When Au5In (space group R32) is calculated with HSE06, the volume is 18 Å³ per atom.

When Al5MgNi6 (space group Immm, #71) is calculated with r²SCAN, the volume is 12 Å³ per atom.